Computed values

the Ba-Cu compound BaCu3 (R-3m) was studied in DFT-PBEsol, where its unit-cell volume (hexagonal axes) equals 247.3 Å³ and its number of atoms in the cell equals 12.
Within DFT-PBE, Zr3Si3N8 (C2) is found to have a unit-cell volume of 337.9 Å³ and a number of atoms in the cell of 28.
Within BLYP, the Sr-Zn-Hg-Al compound SrZnHgAl2 (Cmcm) is found to have a unit-cell volume of 471.8 Å³ and a number of formula units Z of 4.
AgHSe (Ama2) was studied in DFT (r2SCAN), where its unit-cell volume (12 atoms) equals 241.7 Å³.
zirconium iron silicide (Zr2FeSi) (Amm2) was studied in DFT (r2SCAN), where its unit-cell volume (8 atoms) equals 142.2 Å³.
Within DFT (LDA), indium bismuth telluride (InBiTe2) (R3m) is found to have a unit-cell volume (hexagonal axes, Z = 3) of 387.7 Å³.
Within DFT (r2SCAN), niobium vanadium molybdenum selenide (Nb2VMoSe6) (P63/mcm) is found to have a unit-cell volume (20 atoms) of 411.8 Å³.
Within DFT (LDA), D022 Pd3Nb (I4/mmm) is found to have a unit-cell volume of 117.1 Å³ and a number of formula units Z of 2.
Within N12, sodium mercury telluride (Na2HgTe2) (I4/mmm) is found to have a unit-cell volume (10 atoms) of 366.4 Å³ and a volume per atom of 36.64 Å³.
Within WC, copper sulfide (Cu2S) (Pn-3m) is found to have a unit-cell volume of 117.4 Å³, a number of formula units Z of 2 and a volume per atom of 19.57 Å³.
Within PET-OMAD-S (machine-learned potential), the Sr-Pd-Pt-Pb compound Sr2PdPtPb6 (Amm2) is found to have a unit-cell volume of 574.3 Å³, a number of atoms in the cell of 20 and a volume per atom of 28.72 Å³.
Within r²SCAN+rVV10, sodium silver iodide (Na4AgI5) (R-3m) is found to have a unit-cell volume (hexagonal axes) of 949.1 Å³ and a number of formula units Z of 3.